- Nb₄VMo₅ (P4/mmm): DFT-r2SCAN elastic modulus c11 390 GPa, elastic modulus c12 145 GPa, elastic modulus c13 148 GPa, elastic modulus c33 395 GPa, elastic modulus c44 47.0 GPa, elastic modulus c66 50.0 GPa
- Ag₂CuNiF₆ (P2₁/c): r2SCAN+U elastic modulus c44 24.3 GPa, elastic modulus c55 23.9 GPa, elastic modulus c66 39.0 GPa, elastic modulus c15 6.1 GPa, elastic modulus c25 0.4 GPa, elastic modulus c35 -1.5 GPa